First-principles data

Compound	Space group	Functional	Result
B₂F₃O₃Sb	P1̄	rev-vdW-DF2	conventional cell volume (Z = 2) 225.0 Å³; volume per atom 12.50 Å³
BiTeBr	P3m1	HSE06+D3	unit cell volume 98.73 Å³; number of atoms in the cell 3; volume per atom 32.91 Å³
Ag2Zn2Ga	P4/mbm	r²SCAN	conventional cell volume 170.4 Å³; number of formula units Z 2; volume per atom 17.04 Å³
CaLa₃	P6̄m2	r²SCAN-L	cell volume (Z = 1) 156.1 Å³
Bi₄LiNb₃O₁₄	C2/c	r²SCAN+D3(BJ)	conventional cell volume (Z = 4) 1186 Å³
Li₂NaP₂Sc	P3̄m1	PET-OMat-S (machine-learned potential)	unit cell volume (6 atoms) 101.9 Å³
Te₅Zr	Cmcm	rev-vdW-DF2	cell volume 804.5 Å³; number of atoms in the cell 24; volume per atom 33.52 Å³
ScW	Fd3̄m	r²SCAN	volume of the unit cell 290.7 Å³; number of formula units Z 8
HfN₂Pb	P4/nmm	r²SCAN	unit cell volume (8 atoms) 129.0 Å³; volume per atom 16.13 Å³
O₃Pt₂	Cmc2₁	r²SCAN	unit-cell volume (160 atoms) 1808 Å³
Mn₂Pd	Cmmm	r²SCAN	volume of the conventional unit cell 177.4 Å³; number of atoms in the cell 12
MoPdGe	P4/nmm	PET-MAD-S 1.6 (machine-learned potential)	conventional cell volume (Z = 2) 93.99 Å³; volume per atom 15.67 Å³
Cu₃Mg₂Nb	P4/mmm	BEEF-vdW	unit cell volume 93.81 Å³; number of formula units Z 1; volume per atom 15.63 Å³
TlCl	Cmmm	r²SCAN	volume of the conventional unit cell (Z = 6) 376.9 Å³
Au₂CaSb₂Sr	Cm	DFT-LDA	unit-cell volume 310.1 Å³; number of formula units Z 2
ScInTe2	R-3m	r²SCAN	unit cell volume (hexagonal axes, Z = 3) 370.1 Å³; volume per atom 30.84 Å³